At the r2SCAN level, L12 NbCo3 shows an imaginary part of the interband dielectric function at 3 eV of 28 and an imaginary part of the interband dielectric function at 5 eV of 7.8.